DFT results

Q: What does PBEsol give for Ba2NBr [C2/m, No. 12]?
A: The volume is 28.2 Å³/atom.

Q: What does r2SCAN give for InY2S4 [Fd-3m, No. 227]?
A: The volume is 26.0 Å³/atom.